Calculated properties

At the DFT-LDA level, Na2AsF5 [I4mm, tetragonal] shows a unit-cell volume (Z = 2) of 198.6 Å³.

According to GGA-PBEsol, Ba3In2Bi4 intermetallic [C2/m, monoclinic] has a unit-cell volume (Z = 2) of 670.2 Å³.

At the r2SCAN+rVV10 level, the copper iron sulfide CuFe2S6 [P21/c, monoclinic] shows a unit cell volume of 252.7 Å³, a number of formula units Z of 2 and a volume per atom of 14.04 Å³.

According to GGA-PBEsol, cubic SnSrO3 [Pm-3m, cubic] has a cell volume V (Z = 1) of 69.67 Å³.

According to r2SCAN+U, Ag2NiTeO6 [R3] has a conventional cell volume (hexagonal axes, Z = 3) of 369.0 Å³.

According to r2SCAN meta-GGA, NaTaN2 [P2/c] has a unit cell volume of 95.52 Å³, a number of atoms in the cell of 8 and a volume per atom of 11.94 Å³.

According to PW91, PtZn4SeTe4 [P4mm, tetragonal] has a volume of the unit cell (10 atoms) of 244.7 Å³.

According to r2SCAN meta-GGA, FeRbSiO4 [Cm, monoclinic] has a unit cell volume of 447.7 Å³ and a number of formula units Z of 4.

At the rev-vdW-DF2 level, the tin cadmium oxide SnCdO2 [Cm, monoclinic] shows a unit cell volume of 249.8 Å³, a number of atoms in the cell of 16 and a volume per atom of 15.61 Å³.

According to r2SCAN meta-GGA, YLi2SiN3 [C2/m, monoclinic] has a conventional cell volume of 339.4 Å³, a number of formula units Z of 4 and a volume per atom of 12.12 Å³.

At the PBE+U level, the sodium manganese vanadium oxide NaMnVO4 [Cc, monoclinic] shows a conventional cell volume of 376.3 Å³ and a number of atoms in the cell of 28.

At the r2SCAN meta-GGA level, ordered AgCd0.75Zn0.25 [P4/mmm, tetragonal] shows a cell volume of 143.3 Å³ and a number of atoms in the cell of 8.

According to r2SCAN meta-GGA, ZrFeCoSi2 [I-4m2] has a unit-cell volume of 134.2 Å³, a number of formula units Z of 2 and a volume per atom of 13.42 Å³.

At the HSE06 hybrid DFT level, SnTbO3Cl [C2/m, monoclinic] shows a unit cell volume (Z = 4) of 392.6 Å³ and a volume per atom of 16.36 Å³.

At the GGA-PBE level, C15 Ir2Ca shows a unit-cell volume of 435.1 Å³, a number of atoms in the cell of 24 and a volume per atom of 18.13 Å³.

At the r2SCAN+rVV10 level, the titanium platinum phosphide Ti3PtP2 [Pmn21, orthorhombic] shows a unit cell volume of 173.9 Å³, a number of formula units Z of 2 and a volume per atom of 14.49 Å³.